Calculated properties

Q: What does r2SCAN+rVV10 with HSE06 band edges give for Ge on Hg's site in Hg2GeO4 (space group Fddd) (remark: further charges may be stable)?
A: The transition level above valence band (+2/+1) is 2.11 eV, the transition level below conduction band (+2/+1) is 0.18 eV and the transition level below conduction band (+1/0) is 0.04 eV.

Task: estimate the HSE06 hybrid DFT result for substitutional F on the O site in palmierite-type O₈P₂Sr₃ (6c position, (x, y, z) = (0, 0, 0.33)) (remark: further charges may be stable).
Answer: transition level above valence band (+1/-1) 4.99 eV and transition level below conduction band (+1/-1) 2.45 eV

Task: estimate the r2SCAN with HSE06 band edges result for interstitial Se in AgScSe₂ (space group P3̄m1, No. 164).
Answer: transition level above valence band (+1/0) 0.11 eV, transition level below conduction band (+1/0) 1.41 eV, transition level above valence band (0/-2) 1.19 eV and transition level below conduction band (0/-2) 0.33 eV

Task: estimate the r2SCAN+rVV10 with HSE06 band edges result for antisite Ag on the Mg sublattice in AgGaMg₂Te₄ (space group I4̄2m, No. 121).
Answer: transition level above valence band (0/-1) 0.57 eV and transition level below conduction band (0/-1) 1.61 eV

Q: What does r2SCAN with HSE06 band edges give for substitutional O on the As site in chalcopyrite As₂MgSi (space group I4̄2d, No. 122)?
A: The transition level above valence band (+1/0) is 0.38 eV, the transition level below conduction band (+1/0) is 1.43 eV, the transition level above valence band (0/-1) is 1.08 eV and the transition level below conduction band (0/-1) is 0.72 eV.

Q: What does r2SCAN meta-GGA give for In at a substitutional site adjacent to N at a substitutional site in diamond cubic Si (remark: at or just beyond a band edge in HSE06)?
A: The transition level above valence band (0/-1) is 0.91 eV.

Experiment gives AsGa (F-43m) a defect level below the conduction band of 0.00577 eV (for Pb, donor) and a defect level below the conduction band of 5.752 meV (for Pb, donor, Ga site).
Q: What does DD-RSH-CAM give for substitutional Pb on the Ga site in zinc-blende AsGa?
A: The transition level above valence band (+1/0) is 1.43 eV and the transition level below conduction band (+1/0) is 0.10 eV.

Task: estimate the DD-RSH-CAM result for Si on Al's site in Ca4Al6O13 (space group I-43m).
Answer: transition level above valence band (+1/0) 7.82 eV and transition level below conduction band (+1/0) 0.16 eV

Q: What does r2SCAN with HSE06 band edges give for a H interstitial defect in BiMgO₅V (space group P2₁/c, No. 14)?
A: The transition level above valence band (+1/0) is 3.21 eV, the transition level below conduction band (+1/0) is 1.19 eV, the transition level above valence band (0/-1) is 3.88 eV and the transition level below conduction band (0/-1) is 0.52 eV.

Q: What does r2SCAN with HSE06 band edges give for interstitial H in Sr3Ga4O9 (space group P-1)?
A: The transition level above valence band (+1/-1) is 3.65 eV and the transition level below conduction band (+1/-1) is 0.99 eV.

Q: What does r2SCAN+rVV10 with HSE06 band edges give for substitutional Br on the Se site in GeInSe (space group R3̄m, No. 166)?
A: The transition level above valence band (+1/0) is 0.74 eV and the transition level below conduction band (+1/0) is 0.01 eV.

Q: What does r2SCAN with HSE06 band edges give for substitutional Mg on the Cu site in CuInSe₃Zr (space group Cmcm, No. 63)?
A: The transition level above valence band (+1/0) is 0.79 eV and the transition level below conduction band (+1/0) is 0.00 eV.